Calculated properties

## Zn3Ti [P6_3/mmc]
r²SCAN results
ΔE_hull: 5 meV/atom
cohesive energy per atom: 2.49 eV atom⁻¹
DOS at E_F: 0.48 per eV per atom
Sommerfeld constant without mass enhancement: 4.48 mJ/(mol K²)
density: 7.03 g/cm3

## Zn7AgLa2 [P-4m2]
r²SCAN results
ΔE_hull: 24 meV/atom
cohesive energy per atom: 2.44 eV atom⁻¹
DOS at E_F: 0.77 per eV per atom
Sommerfeld constant without mass enhancement: 18.3 mJ/(mol K²)
density: 7.09 g/cm3

## RhNiW2 [Pmm2]
r²SCAN results
ΔE_hull: 107 meV/atom
cohesive energy per atom: 6.53 eV atom⁻¹
DOS at E_F: 0.64 per eV per atom
Sommerfeld constant without mass enhancement: 6.04 mJ/(mol K²)
density: 15.8 g/cm3
E_form (SOC): -0.004 eV atom⁻¹

## Zn5MnO10B2 [Pmc2_1]
r2SCAN+U results
ΔE_hull: 77 meV/atom
DOS at E_F: 0.11 per eV per atom
Sommerfeld constant without mass enhancement: 4.5 mJ/(mol K²)
density: 5.38 g/cm3

## ZrLa3 [I4/mmm]
r²SCAN results
ΔE_hull: 162 meV/atom
cohesive energy per atom: 4.21 eV atom⁻¹
DOS at E_F: 1.36 per eV per atom
Sommerfeld constant without mass enhancement: 12.80 mJ/(mol K²)
density: 6.55 g/cm3

## Al19Co6 [C2/m]
r²SCAN results
ΔE_hull: 9 meV/atom
cohesive energy per atom: 4.21 eV atom⁻¹
DOS at E_F: 0.27 per eV per atom
Sommerfeld constant without mass enhancement: 16.0 mJ/(mol K²)
density: 4.06 g/cm3

## AgPd2Ba6 [P-31m]
r²SCAN results
ΔE_hull: 17 meV/atom
cohesive energy per atom: 2.94 eV atom⁻¹
DOS at E_F: 0.58 per eV per atom
Sommerfeld constant without mass enhancement: 12.24 mJ/(mol K²)
density: 4.48 g/cm3

## Al8Cr4Sm [I4/mmm]
r²SCAN results
ΔE_hull: 0.0 meV/atom
DOS at E_F: 0.27 per eV per atom
Sommerfeld constant without mass enhancement: 8.3 mJ/(mol K²)
density: 4.47 g/cm3
net non-4f magnetic moment: 0.00 μB per formula unit

## Pd5ScSi [P4/mmm]
r²SCAN results
ΔE_hull: 0.0 meV/atom
cohesive energy per atom: 5.01 eV atom⁻¹
DOS at E_F: 0.16 per eV per atom
Sommerfeld constant without mass enhancement: 2.59 mJ/(mol K²)
density: 9.29 g/cm3

## YAg2GeSe4 [Cm]
r²SCAN results
ΔE_hull: 83 meV/atom
cohesive energy per atom: 3.74 eV atom⁻¹
DOS at E_F: 0.31 per eV per atom
Sommerfeld constant without mass enhancement: 5.76 mJ/(mol K²)
density: 6.26 g/cm3

## Al4ScY [F-43m]
r²SCAN results
ΔE_hull: 11 meV/atom
cohesive energy per atom: 4.30 eV atom⁻¹
DOS at E_F: 0.58 per eV per atom
Sommerfeld constant without mass enhancement: 8.16 mJ/(mol K²)
density: 3.50 g/cm3

## CaRh6SbAs3 [P-6m2]
r²SCAN results
ΔE_hull: 36 meV/atom
cohesive energy per atom: 4.84 eV atom⁻¹
DOS at E_F: 0.49 per eV per atom
Sommerfeld constant without mass enhancement: 12.6 mJ/(mol K²)
density: 9.34 g/cm3
E_form (SOC): -0.667 eV atom⁻¹

## CrTa14Ti [Cmmm]
r²SCAN results
ΔE_hull: 55 meV/atom
cohesive energy per atom: 7.43 eV atom⁻¹
DOS at E_F: 1.12 per eV per atom
Sommerfeld constant without mass enhancement: 42.2 mJ/(mol K²)
density: 15.43 g/cm3
E_form (SOC): 0.043 eV atom⁻¹

## OsRuTlO6 [Ima2]
r²SCAN results
ΔE_hull: 43 meV/atom
cohesive energy per atom: 4.78 eV atom⁻¹
DOS at E_F: 0.27 per eV per atom
Sommerfeld constant without mass enhancement: 5.67 mJ/(mol K²)
density: 7.63 g/cm3
E_form (SOC): -1.041 eV atom⁻¹

## LiCeMg2Ge2 [P-3m1]
r²SCAN results
ΔE_hull: 0.0 meV/atom
cohesive energy per atom: 3.40 eV atom⁻¹
DOS at E_F: 0.05 per eV per atom
Sommerfeld constant without mass enhancement: 0.72 mJ/(mol K²)
density: 4.47 g/cm3

## Cu2Pt4Pd3 [C2/m]
r²SCAN results
ΔE_hull: 24 meV/atom
cohesive energy per atom: 4.84 eV atom⁻¹
DOS at E_F: 1.24 per eV per atom
Sommerfeld constant without mass enhancement: 26.37 mJ/(mol K²)
density: 15.71 g/cm3
E_form (SOC): -0.084 eV atom⁻¹